Simulation summary

With HSE06, we obtain for calcium magnesium fluoride (Ca3Mg5F16) (P2/c, no. 13) a theoretical band gap of 9.34 eV.
With PBEsol, we obtain for Zr2Ti2Si3GeTe4 (Pm) a theoretical band gap of 0.00 eV.
Calculations on RhPd2Al4 (Cmmm) with r2SCAN yield a theoretical band gap of 0.00 eV.
With r2SCAN, we obtain for calcium copper germanide (CaCuGe2) (Cmcm, no. 63) a theoretical band gap of 0.00 eV.
With HSE06, we obtain for yttrium bismuth cobalt oxide (Y6Bi17CoO36) (P1, no. 1) a theoretical band gap of 2.45 eV.
With DSH, we obtain for InScMo2O8 (P-3m1) a theoretical band gap of 4.92 eV.
Calculations on paraelectric barium monoaluminate (+2.4% biaxial strain in the (0001) plane) with PBE0 yield a theoretical band gap of 6.08 eV. Measurements on unstrained BaAl2O4 (P63) find a band gap of 5.8 eV (approximate).
With HSE12, we obtain for the (110) surface plane of Li-Zr-Pt-Ga compound LiZrPtGa (F-43m, no. 216) (6.7 Å film) a theoretical band gap of 0.00 eV.
Calculations on RbGa(NH2)4 (P4/n, no. 85) with HSE06 yield a theoretical band gap of 4.97 eV.
With DD-PBE0, we obtain for C10H6O6 (C2/c, no. 15) (at 1.5 GPa) a theoretical band gap of 4.28 eV.
With LDA, we obtain for CdHg4Se2Te3 (I-4m2) a theoretical band gap of 0.00 eV.
With HSE06, we obtain for Rb2SeBr6 (Fm-3m, no. 225) a theoretical band gap of 2.34 eV.